Computed values

NaPb₂Pt (space group Cmcm)
functional: DFT (r2SCAN)
spectral width of the hyperbolic regime: 0.00 eV
mean interband ε″ (800–2500 nm): 37

GaMg₂RuSr (space group P4/mmm)
functional: DFT (r2SCAN)
spectral width of the hyperbolic regime: 0.00 eV
mean interband ε″ (800–2500 nm): 5.3

BaIn₃Mg (space group I4mm)
functional: DFT (r2SCAN)
spectral width of the hyperbolic regime: 0.00 eV
mean interband ε″ (800–2500 nm): 34

CaMg₆Y₂ (space group P6/mmm)
functional: DFT (r2SCAN)
spectral width of the hyperbolic regime: 0.00 eV
mean interband ε″ (800–2500 nm): 37

C₃N₄Ti₈ (space group C2/m)
functional: DFT (r2SCAN)
spectral width of the hyperbolic regime: 0.00 eV
mean interband ε″ (800–2500 nm): 34

AgPd₄Sc₅ (space group P4/mmm)
functional: DFT (r2SCAN)
spectral width of the hyperbolic regime: 0.00 eV
mean interband ε″ (800–2500 nm): 12

LaMg₁₀Sr (space group Pmmm)
functional: DFT (r2SCAN)
spectral width of the hyperbolic regime: 0.00 eV
mean interband ε″ (800–2500 nm): 42

In₃Sr (space group P6₃/mmc)
functional: DFT (r2SCAN)
spectral width of the hyperbolic regime: 0.00 eV
mean interband ε″ (800–2500 nm): 44

La₈P₃S₅ (space group R3̄m)
functional: r2SCAN+rVV10
spectral width of the hyperbolic regime: 0.00 eV
mean interband ε″ (800–2500 nm): 1.2

Sc3Ag8 (space group C2/m)
functional: DFT (r2SCAN)
spectral width of the hyperbolic regime: 0.00 eV
mean interband ε″ (800–2500 nm): 35

MgY₂Zn₇ (space group P4̄m2)
functional: DFT (r2SCAN)
spectral width of the hyperbolic regime: 0.00 eV
mean interband ε″ (800–2500 nm): 29

Ir₂La₄Mg₃ (space group P2/m)
functional: DFT (r2SCAN)
spectral width of the hyperbolic regime: 0.00 eV
mean interband ε″ (800–2500 nm): 39

AuNb₂Ta₈ (space group C2/m)
functional: DFT (r2SCAN)
spectral width of the hyperbolic regime: 0.00 eV
mean interband ε″ (800–2500 nm): 59

Ag₆In₅Mg (space group C2/m)
functional: DFT (r2SCAN)
spectral width of the hyperbolic regime: 0.00 eV
mean interband ε″ (800–2500 nm): 44

Ge₄Pt₃RuSr₂ (space group P4̄m2)
functional: DFT (r2SCAN)
spectral width of the hyperbolic regime: 0.00 eV
mean interband ε″ (800–2500 nm): 36

Al₈Ga₃Sr₃ (space group Immm)
functional: DFT (r2SCAN)
spectral width of the hyperbolic regime: 0.00 eV
mean interband ε″ (800–2500 nm): 38